First-principles data

r2SCAN+SOC gives n-type conduction in SrMg2As2 [P-3m1, trigonal] a (PF/τ)_max (300 K) of 17 ×10¹⁰ W/(m K² s), a (PF/τ)_max (600 K) of 44 ×10¹⁰ W/(m K² s) and a (PF/τ)_max (900 K) of 72 ×10¹⁰ W/(m K² s).

r2SCAN+SOC gives holes in monoclinic CoSb2 [P21/c] (remark: The undoped crystal's own electrons and holes change the coefficient by 10 μV/K or more up to 10²⁰ per cm³ at 300 K, up to 10²⁰ at 600 K and up to 10²¹ at 900 K, and the second set's often at heavier doping and lower temperature too. Those values, of which some even have their sign reversed, hang on the overlap, and on giving electrons and holes the same relaxation time. HSE06 gives these bands no gap) a (PF/τ)_max (300 K) of 7.0 ×10¹⁰ W/(m K² s), a (PF/τ)_max (600 K) of 14 ×10¹⁰ W/(m K² s) and a (PF/τ)_max (900 K) of 17 ×10¹⁰ W/(m K² s).

r2SCAN+SOC predicts that electrons in SrCa2PN [P4/mmm] (remark: The undoped crystal's own electrons and holes change the coefficient by 10 μV/K or more up to 10¹⁸ per cm³ at 900 K, and the second set's often at heavier doping and lower temperature too. Those values hang on the gap, and on giving electrons and holes the same relaxation time. r2SCAN usually makes a gap too narrow. HSE06 gives these bands a gap of 1.17 eV) has a (PF/τ)_max (300 K) of 3.4 ×10¹⁰ W/(m K² s), a (PF/τ)_max (600 K) of 12 ×10¹⁰ W/(m K² s) and a (PF/τ)_max (900 K) of 24 ×10¹⁰ W/(m K² s).

HSE06+SOC gives holes in InGa7N8 [Cm] a (PF/τ)_max (300 K) of 13 ×10¹⁰ W/(m K² s), a (PF/τ)_max (600 K) of 38 ×10¹⁰ W/(m K² s) and a (PF/τ)_max (900 K) of 62 ×10¹⁰ W/(m K² s).

HSE06+SOC gives n-type conduction in Ba2OSe [P4/nmm, tetragonal] a (PF/τ)_max (300 K) of 3.3 ×10¹⁰ W/(m K² s), a (PF/τ)_max (600 K) of 8.9 ×10¹⁰ W/(m K² s) and a (PF/τ)_max (900 K) of 15 ×10¹⁰ W/(m K² s).

r2SCAN+SOC predicts that n-type conduction in MgGaAlS4 [I-4, tetragonal] has a (PF/τ)_max (300 K) of 11 ×10¹⁰ W/(m K² s), a (PF/τ)_max (600 K) of 34 ×10¹⁰ W/(m K² s) and a (PF/τ)_max (900 K) of 58 ×10¹⁰ W/(m K² s).

r2SCAN+SOC gives electrons in Ag2CdGeTe2Se2 [Fmm2] (remark: The undoped crystal's own electrons and holes change the coefficient by 10 μV/K or more up to 10¹⁸ per cm³ at 300 K, up to 10¹⁹ at 600 K and up to 10¹⁹ at 900 K, and the second set's often at heavier doping and lower temperature too. Those values hang on the gap, and on giving electrons and holes the same relaxation time. r2SCAN usually makes a gap too narrow. HSE06 gives these bands a gap of 0.41 eV) a peak relaxation-time-normalized power factor at 600 K with S at least 100 μV K⁻¹ in absolute value of 6.9 ×10¹⁰ W/(m K² s) and a peak relaxation-time-normalized power factor at 900 K with S at least 100 μV K⁻¹ in absolute value of 19 ×10¹⁰ W/(m K² s).

r2SCAN+SOC gives n-type conduction in AgInSeS [I2_12_12_1, orthorhombic] (remark: The undoped crystal's own electrons and holes change the coefficient by 10 μV/K or more up to 10¹⁸ per cm³ at 900 K, and the second set's often at heavier doping and lower temperature too. Those values hang on the gap, and on giving electrons and holes the same relaxation time. r2SCAN usually makes a gap too narrow. HSE06 gives these bands a gap of 1.23 eV) a (PF/τ)_max (300 K) of 1.2 ×10¹⁰ W/(m K² s), a (PF/τ)_max (600 K) of 3.4 ×10¹⁰ W/(m K² s) and a (PF/τ)_max (900 K) of 6.2 ×10¹⁰ W/(m K² s).

r2SCAN+SOC gives n-type conduction in HoSe2 [P4/nmm, tetragonal] (remark: The undoped crystal's own electrons and holes change the coefficient by 10 μV/K or more up to 10²¹ per cm³ at 300 K, up to 10²¹ at 600 K and up to 10²¹ at 900 K, and the second set's often at heavier doping and lower temperature too. Those values, of which some even have their sign reversed, hang on the overlap, and on giving electrons and holes the same relaxation time. r2SCAN can close a real gap) a (PF/τ)_max (300 K) of 2.4e-05 ×10¹⁰ W/(m K² s).

r2SCAN+SOC gives n-type conduction in Bi2O2(TeO3) [Aem2, orthorhombic] a (PF/τ)_max (300 K) of 4.4 ×10¹⁰ W/(m K² s), a (PF/τ)_max (600 K) of 9.3 ×10¹⁰ W/(m K² s) and a (PF/τ)_max (900 K) of 13 ×10¹⁰ W/(m K² s).

r2SCAN+SOC gives n-type conduction in Ba2MoO3F4 [Cc, monoclinic] a (PF/τ)_max (300 K) of 14 ×10¹⁰ W/(m K² s), a (PF/τ)_max (600 K) of 24 ×10¹⁰ W/(m K² s) and a (PF/τ)_max (900 K) of 31 ×10¹⁰ W/(m K² s).

HSE06+SOC predicts that valence-band holes in AgSn2TeS3 [R-3m, rhombohedral] has a (PF/τ)_max (300 K) of 16 ×10¹⁰ W/(m K² s), a (PF/τ)_max (600 K) of 29 ×10¹⁰ W/(m K² s) and a (PF/τ)_max (900 K) of 35 ×10¹⁰ W/(m K² s).